DFT results

compound, space group, functional, result
rhombohedral Ti₃Ta₃Sb₂, No. 155, r²SCAN, number of electrons in occupied 3d states per Ti atom 3.0; occupied Ti 3d band center relative to the Fermi level -1.45 eV; number of electrons in occupied 5d states per Ta atom 4.3; occupied Ta 5d band center relative to the Fermi level -1.84 eV; number of electrons in occupied 5s states per Sb atom 1.4; occupied Sb 5s band center relative to the Fermi level -10.80 eV
Y2MnO4(AsO4), I-4m2, r²SCAN+U, number of electrons in occupied 4d states per Y atom 1.1; occupied Y 4d band center relative to the valence band maximum -3.57 eV; number of electrons in occupied 3d states per Mn atom 4.8; occupied Mn 3d band center relative to the valence band maximum -4.33 eV; number of electrons in occupied 4s states per As atom 0.5; occupied As 4s band center relative to the valence band maximum -8.88 eV
tetragonal MnAl₂Te₄, No. 82, r²SCAN+rVV10, number of electrons in occupied 3d states per Mn atom 5.3; occupied Mn 3d band center relative to the valence band maximum -3.01 eV; number of electrons in occupied 3p states per Al atom 1.8; number of electrons in occupied 5s states per Te atom 1.7; occupied Te 5s band center relative to the valence band maximum -10.81 eV; number of electrons in occupied 5p states per Te atom 4.5
BaLa5Se8, I-4, r²SCAN+rVV10, number of electrons in occupied 5p states per Ba atom 6.0; occupied Ba 5p band center relative to the Fermi level -14.31 eV; number of electrons in occupied 5d states per La atom 1.8; number of electrons in occupied 4f states per La atom 0.2; occupied La 4f band center relative to the Fermi level -3.11 eV; number of electrons in occupied 4p states per Se atom 4.7
triclinic C₁₄H₁₀O₄N₂, No. 2, r²SCAN+rVV10, number of electrons in occupied 2p states per C atom 2.6; occupied C 2p band center relative to the valence band maximum -5.00 eV; number of electrons in occupied 1s states per H atom 0.6; occupied H 1s band center relative to the valence band maximum -6.16 eV; number of electrons in occupied 2p states per O atom 4.6; occupied O 2p band center relative to the valence band maximum -4.53 eV
rhombohedral YNi₄ZnAl₂, No. 166, r²SCAN, number of electrons in occupied 3p states per Al atom 2.6; occupied Al 3p band center relative to the Fermi level -3.38 eV
monoclinic YCuSi₃, No. 10, r²SCAN, number of electrons in occupied 4d states per Y atom 2.3; occupied Y 4d band center relative to the Fermi level -3.25 eV; number of electrons in occupied 3d states per Cu atom 9.7; occupied Cu 3d band center relative to the Fermi level -4.76 eV; number of electrons in occupied 3p states per Si atom 2.9; occupied Si 3p band center relative to the Fermi level -4.24 eV
orthorhombic Er₃Ag₃Ga₈, No. 71, r²SCAN, number of electrons in occupied 5d states per Er atom 2.2; occupied Er 5d band center relative to the Fermi level -2.96 eV; number of electrons in occupied 4d states per Ag atom 9.7; occupied Ag 4d band center relative to the Fermi level -5.74 eV; number of electrons in occupied 4s states per Ga atom 1.0; occupied Ga 4s band center relative to the Fermi level -7.39 eV
parkerite-type Ni₃Bi₂Se₂, -, r²SCAN, number of electrons in occupied 4p states per Se atom 4.5; occupied Se 4p band center relative to the Fermi level -4.15 eV
cubic BaLa₇Mn₈O₂₄, No. 221, r²SCAN+U, number of electrons in occupied 5p states per Ba atom 5.9; occupied Ba 5p band center relative to the Fermi level -12.59 eV; number of electrons in occupied 5d states per La atom 1.1; occupied La 5d band center relative to the Fermi level -4.73 eV; number of electrons in occupied 4f states per La atom 0.2; occupied La 4f band center relative to the Fermi level -3.74 eV
Ba4MgAu, P-1, r²SCAN, number of electrons in occupied 5p states per Ba atom 6.0; occupied Ba 5p band center relative to the valence band maximum -14.55 eV; number of electrons in occupied 5d states per Au atom 9.8; occupied Au 5d band center relative to the valence band maximum -4.65 eV
Mo6AlSn, Pm-3, r²SCAN, number of electrons in occupied 5p states per Sn atom 2.8; occupied Sn 5p band center relative to the Fermi level -4.15 eV
monoclinic Sr₂Zn₂AsP₂, No. 12, r²SCAN, number of electrons in occupied 3d states per Zn atom 10; occupied Zn 3d band center relative to the valence band maximum -7.73 eV; number of electrons in occupied 4s states per As atom 1.7; occupied As 4s band center relative to the valence band maximum -10.91 eV; number of electrons in occupied 4p states per As atom 4.4; occupied As 4p band center relative to the valence band maximum -2.71 eV
monoclinic Cs₂BaV₃F₁₂, No. 12, r²SCAN+U, number of electrons in occupied 2p states per F atom 5.7; occupied F 2p band center relative to the Fermi level -6.23 eV
tetragonal RaZnAm₂O₅, No. 140, r²SCAN, number of electrons in occupied 3d states per Zn atom 9.9; occupied Zn 3d band center relative to the valence band maximum -6.71 eV; number of electrons in occupied 6d states per Am atom 1.2; occupied Am 6d band center relative to the valence band maximum -4.20 eV; number of electrons in occupied 5f states per Am atom 6.2; occupied Am 5f band center relative to the valence band maximum -0.92 eV
monoclinic RhGeTe₄, No. 12, r²SCAN+rVV10, number of electrons in occupied 4d states per Rh atom 8.3; occupied Rh 4d band center relative to the Fermi level -2.86 eV; number of electrons in occupied 4s states per Ge atom 1.6; occupied Ge 4s band center relative to the Fermi level -8.59 eV; number of electrons in occupied 4p states per Ge atom 2.5; number of electrons in occupied 5s states per Te atom 1.8
hexagonal KSnAs, No. 186, r²SCAN+rVV10, number of electrons in occupied 4s states per As atom 1.7; occupied As 4s band center relative to the valence band maximum -10.60 eV; number of electrons in occupied 4p states per As atom 3.8; occupied As 4p band center relative to the valence band maximum -2.60 eV
AgCoInF6, P-31c, r²SCAN+U, number of electrons in occupied 4d states per Ag atom 10; occupied Ag 4d band center relative to the valence band maximum -0.64 eV; number of electrons in occupied 3d states per Co atom 7.1; occupied Co 3d band center relative to the valence band maximum -2.66 eV; number of electrons in occupied 5s states per In atom 0.4; occupied In 5s band center relative to the valence band maximum -6.78 eV
hexagonal Ca₂PtAl₃, No. 194, r²SCAN, number of electrons in occupied 5d states per Pt atom 9.1; occupied Pt 5d band center relative to the Fermi level -3.73 eV; number of electrons in occupied 3p states per Al atom 2.7; occupied Al 3p band center relative to the Fermi level -2.82 eV
orthorhombic La₂RhPt₇P, No. 38, r²SCAN, number of electrons in occupied 5d states per Pt atom 8.9; occupied Pt 5d band center relative to the Fermi level -3.44 eV; number of electrons in occupied 3p states per P atom 3.4; occupied P 3p band center relative to the Fermi level -5.42 eV
C14H20N4S, P21, r²SCAN+rVV10, number of electrons in occupied 2p states per C atom 2.8; occupied C 2p band center relative to the valence band maximum -5.55 eV; number of electrons in occupied 1s states per H atom 0.7; occupied H 1s band center relative to the valence band maximum -5.92 eV; number of electrons in occupied 2p states per N atom 3.3; occupied N 2p band center relative to the valence band maximum -5.01 eV
tetragonal Sc₂MgZrN, No. 123, r²SCAN, number of electrons in occupied 3d states per Sc atom 1.8; occupied Sc 3d band center relative to the Fermi level -1.56 eV; number of electrons in occupied 4d states per Zr atom 3.1; occupied Zr 4d band center relative to the Fermi level -1.59 eV; number of electrons in occupied 2p states per N atom 4.2; occupied N 2p band center relative to the Fermi level -4.40 eV
Ba3InGa3, C2/m, r²SCAN, number of electrons in occupied 5p states per Ba atom 5.9; occupied Ba 5p band center relative to the Fermi level -14.06 eV; number of electrons in occupied 5s states per In atom 1.3; occupied In 5s band center relative to the Fermi level -5.39 eV; number of electrons in occupied 5p states per In atom 2.4; occupied In 5p band center relative to the Fermi level -2.28 eV
orthorhombic CaYPt₂, No. 31, r²SCAN, number of electrons in occupied 4d states per Y atom 2.0; occupied Y 4d band center relative to the Fermi level -2.92 eV; number of electrons in occupied 5d states per Pt atom 9.2; occupied Pt 5d band center relative to the Fermi level -3.11 eV
orthorhombic LiYb(CN₂)₂, No. 60, r²SCAN, number of electrons in occupied 5d states per Yb atom 1.3; occupied Yb 5d band center relative to the valence band maximum -4.52 eV; number of electrons in occupied 4f states per Yb atom 13.1; occupied Yb 4f band center relative to the valence band maximum -1.69 eV; number of electrons in occupied 2p states per C atom 1.9; occupied C 2p band center relative to the valence band maximum -5.00 eV
MgSn2O2(PO4)2, Fdd2, r²SCAN, number of electrons in occupied 2p states per O atom 5.1; occupied O 2p band center relative to the valence band maximum -2.49 eV
SrCaCuSi3, Fmmm, r²SCAN, number of electrons in occupied 3d states per Cu atom 9.8; occupied Cu 3d band center relative to the Fermi level -3.46 eV; number of electrons in occupied 3p states per Si atom 3.5; occupied Si 3p band center relative to the Fermi level -2.91 eV
triclinic Y₂As₄O₉, No. 2, r²SCAN, number of electrons in occupied 4d states per Y atom 1.1; occupied Y 4d band center relative to the valence band maximum -3.50 eV; number of electrons in occupied 4s states per As atom 1.3; occupied As 4s band center relative to the valence band maximum -6.98 eV; number of electrons in occupied 4p states per As atom 1.8; occupied As 4p band center relative to the valence band maximum -3.87 eV
orthorhombic In₃Sn₂, No. 71, r²SCAN, number of electrons in occupied 5p states per Sn atom 2.3; occupied Sn 5p band center relative to the Fermi level -3.10 eV
cubic CePu₂O₄, No. 227, r²SCAN+U, number of electrons in occupied 5d states per Ce atom 1.2; occupied Ce 5d band center relative to the Fermi level -5.58 eV; number of electrons in occupied 4f states per Ce atom 1.3; occupied Ce 4f band center relative to the Fermi level -0.89 eV; number of electrons in occupied 6d states per Pu atom 1.2; occupied Pu 6d band center relative to the Fermi level -5.71 eV
monoclinic KPb₂MoF₈, No. 10, r²SCAN+U, number of electrons in occupied 4d states per Mo atom 3.8; occupied Mo 4d band center relative to the valence band maximum -2.19 eV; number of electrons in occupied 2p states per F atom 5.6; occupied F 2p band center relative to the valence band maximum -3.79 eV
rhombohedral Sc₄CuZn₂Ga, No. 166, r²SCAN, number of electrons in occupied 4s states per Ga atom 1.3; occupied Ga 4s band center relative to the Fermi level -6.61 eV; number of electrons in occupied 4p states per Ga atom 3.0; occupied Ga 4p band center relative to the Fermi level -2.32 eV